{"compound": "argyrodite Li6O(PO4)Cl", "system": "holes", "method": "r2SCAN with spin–orbit coupling", "remark": "The holes are so heavy that they may hop rather than move in bands, which the calculation assumes", "Seebeck coefficient S at T = 900 K and doping concentration 1e+18 cm⁻³ [μV K⁻¹]": 981, "Seebeck coefficient S at T = 900 K and doping concentration 1e+19 cm⁻³ [μV K⁻¹]": 783, "Seebeck coefficient S at T = 900 K and doping concentration 1e+20 cm⁻³ [μV K⁻¹]": 584, "Seebeck coefficient S at T = 900 K and doping concentration 1e+21 cm⁻³ [μV K⁻¹]": 386}
{"compound": "cubic RuPtCuAl", "space_group": "F-43m, no. 216", "method": "PBEsol", "DOS within ~0.2 eV of E_F [states/eV per atom]": 0.931, "mean Fermi speed [10⁵ m/s]": 3.330, "modulus of rigidity (Hill average) [GPa]": 93.87, "E_VRH [GPa]": 247.2, "single-crystal elastic constant C11 [GPa]": 297.2, "single-crystal elastic constant C12 [GPa]": 188.7}
{"compound": "rhombohedral KHoS2 (10-14)/cubic Ge (110) heterointerface", "method": "r2SCAN+rVV10 with HSE06 band edges", "remark": "4f levels left out", "VBO (film − the substrate) [eV]": -2.16, "CBO (film − the substrate) [eV]": 0.354}
{"compound": "Ba5P2O2", "space_group": "Ima2", "system": "holes", "method": "HSE06 with spin–orbit coupling", "maximum PF/τ at room temperature [×10¹⁰ W/(m K² s)]": 10, "maximum PF/τ at 600 K [×10¹⁰ W/(m K² s)]": 15, "maximum PF/τ at 900 K [×10¹⁰ W/(m K² s)]": 18}
{"compound": "monoclinic BaSr3Mg2As4", "space_group": "Cm, no. 8", "system": "+1.5% uniaxial strain along [001], other dimensions held", "method": "r²SCAN", "mean nearest-neighbour distance [Å]": 2.879, "minimum first-shell distance around Ba [Å]": 3.180, "longest Ba bond length in the first coordination shell [Å]": 3.472}
{"compound": "AlAs0.6875Sb0.3125/In0.125Ga0.875As0.875Sb0.125 on AlAs0.6875Sb0.3125(110)", "method": "HSE06 with spin–orbit coupling", "CBO (second layer − the first layer) [eV]": -0.591, "VBO (first layer − the second layer) [eV]": -0.325, "calculated energy gap of the first layer [eV]": 1.603, "calculated energy gap of the second layer [eV]": 0.687}
{"compound": "tetragonal ordered Ga0.5Al0.5P", "space_group": "P-4m2, no. 115", "method": "r²SCAN", "bulk modulus [GPa]": 89}
{"compound": "rhombohedral Sc2AuAl3", "space_group": "R-3m, no. 166", "method": "r²SCAN", "ρ_0 × λ (∥ c) [10⁻¹⁶ Ω m²]": 8.272}